Ca2PtCu [P21/m] by DFT-r2SCAN → optical reflectivity R at 450 nm 45 %, optical reflectivity R at 550 nm 52 %, optical reflectivity R at 633 nm 51 %, optical reflectivity R at 650 nm 51 %
Sc2Co5B4 [No. 69] by DFT-r2SCAN → optical reflectivity R at 450 nm 47 %, optical reflectivity R at 550 nm 48 %, optical reflectivity R at 633 nm 55 %, optical reflectivity R at 650 nm 55 %
SrCuGa4 [No. 63] by DFT-r2SCAN → optical reflectivity R at 450 nm 69 %, optical reflectivity R at 550 nm 73 %, optical reflectivity R at 633 nm 74 %, optical reflectivity R at 650 nm 74 %
La6FeNiIn2 [No. 107] by DFT-r2SCAN → optical reflectivity R at 450 nm 54 %, optical reflectivity R at 550 nm 53 %, optical reflectivity R at 633 nm 53 %, optical reflectivity R at 650 nm 53 %
BaMg2Ag [No. 63] by DFT-r2SCAN → optical reflectivity R at 450 nm 72 %, optical reflectivity R at 550 nm 63 %, optical reflectivity R at 633 nm 55 %, optical reflectivity R at 650 nm 55 %
MnCo5 [No. 65] by DFT-r2SCAN → optical reflectivity R at 450 nm 57 %, optical reflectivity R at 550 nm 59 %, optical reflectivity R at 633 nm 63 %, optical reflectivity R at 650 nm 64 %
TiRh [P4/mmm] by DFT-r2SCAN → optical reflectivity R at 450 nm 50 %, optical reflectivity R at 550 nm 47 %, optical reflectivity R at 633 nm 54 %, optical reflectivity R at 650 nm 55 %
Hf3ZnC2 [No. 194] by DFT-r2SCAN → optical reflectivity R at 450 nm 36 %, optical reflectivity R at 550 nm 36 %, optical reflectivity R at 633 nm 50 %, optical reflectivity R at 650 nm 50 %
Sr2PbGe2 [No. 65] by DFT-r2SCAN → optical reflectivity R at 450 nm 42 %, optical reflectivity R at 550 nm 39 %, optical reflectivity R at 633 nm 38 %, optical reflectivity R at 650 nm 38 %
Ti2MoGe [No. 123] by DFT-r2SCAN → optical reflectivity R at 450 nm 56 %, optical reflectivity R at 550 nm 55 %, optical reflectivity R at 633 nm 56 %, optical reflectivity R at 650 nm 56 %
VRh4Zn3 [No. 166] by DFT-r2SCAN → optical reflectivity R at 450 nm 65 %, optical reflectivity R at 550 nm 62 %, optical reflectivity R at 633 nm 64 %, optical reflectivity R at 650 nm 64 %
Y3AuAl2 [No. 123] by DFT-r2SCAN → optical reflectivity R at 450 nm 55 %, optical reflectivity R at 550 nm 60 %, optical reflectivity R at 633 nm 57 %, optical reflectivity R at 650 nm 57 %
Y3Mg3Ir2Pt [No. 189] by DFT-r2SCAN → optical reflectivity R at 450 nm 57 %, optical reflectivity R at 550 nm 54 %, optical reflectivity R at 633 nm 60 %, optical reflectivity R at 650 nm 61 %
Ir2SnGe [No. 59] by DFT-r2SCAN → optical reflectivity R at 450 nm 48 %, optical reflectivity R at 550 nm 52 %, optical reflectivity R at 633 nm 54 %, optical reflectivity R at 650 nm 55 %
SrYMg2Au4 [No. 166] by DFT-r2SCAN → optical reflectivity R at 450 nm 48 %, optical reflectivity R at 550 nm 65 %, optical reflectivity R at 633 nm 66 %, optical reflectivity R at 650 nm 66 %
HfZr2NbN4 [P2/m] by DFT-r2SCAN → optical reflectivity R at 450 nm 74 %, optical reflectivity R at 550 nm 85 %, optical reflectivity R at 633 nm 87 %, optical reflectivity R at 650 nm 88 %